DFT results

Ni3Si (Pm-3m); r²SCANh; elastic modulus C33: 357 GPa; elastic modulus C44: 151 GPa; elastic modulus C66: 151 GPa
CuPSiZr (P4/nmm); hybrid DFT (HSE06); near-Fermi-level density of states (DOS, window half-width ≈ 0.4 eV): 0.131 states/eV per atom
Ba₃BiN₆ (Pm3̄); DFT (r2SCAN); E_form: -0.44 eV atom⁻¹
IrO₁₂Y₆ (R3̄); DFT (r2SCAN); E_coh with spin-orbit coupling: 6.68 eV atom⁻¹
AlCoRuZr (F4̄3m); r²SCAN+SOC; near-Fermi-level density of states (DOS, window half-width ≈ 0.2 eV): 0.086 states/eV per atom
IrPtRh (P3m1); DFT (r2SCAN); bare conduction-electron plasma energy Ep: 8.01 eV; minimum unscreened ħω_p over polarizations: 7.29 eV; plasmonic figure of merit −ε′/ε″ at 633 nm: 0.98; solar absorptance of an opaque sample: 18 %; daylight transmission at 10 nm thickness: 11 %; spectral width of the hyperbolic regime: 0.00 eV
Cu₂PSe₄(001) slab (I4̄2m), terminated by a half-occupied layer of P, with 2 Se beneath; DFT (r2SCAN); surface energy per unit area: 0.34 J/m^2
amorphous Si75Al16Y9 oxide; DFT (r2SCAN) (remark: a learned potential made the glass); calculated Eg including tail states: 4.771 eV
CsInTe₂ (I4̄2d), temperature: 300, bands: hse06, carriers: electrons, doping: 19; AMSET without the carriers' screening of phonons (r²SCAN's bands fitted to HSE06's, with spin-orbit coupling); μn at room temperature from AMSET: 38 cm²/(V s); μe (AMSET, 300 K, second-best axis): 42 cm²/(V s); fraction of electron scattering due to polar phonons in the pure crystal at room temperature: 96 %; polar optical phonon scattering rate of electrons in the pure crystal at room temperature: 127.8 per ps; AMSET-calculated mobility at room temperature for an electron concentration of 10¹⁹ cm⁻³: 30 cm²/(V s); n-type electrical conductivity from AMSET at a carrier density of 10¹⁹ cm⁻³ and T = 300 K: 48 S/cm
TlAgRuF6 (C2); DFT (r2SCAN); size of the spin moment per ruthenium atom with spin-orbit interaction included: 1.17 μB
Ag₂BaGaSn (Imm2); DFT (r2SCAN); E_form: -0.38 eV atom⁻¹
Ge₂NiSi₂Zr₃ (Pmm2), 10 GPa; DFT (r2SCAN); mean atomic volume: 16.0 Å³ per atom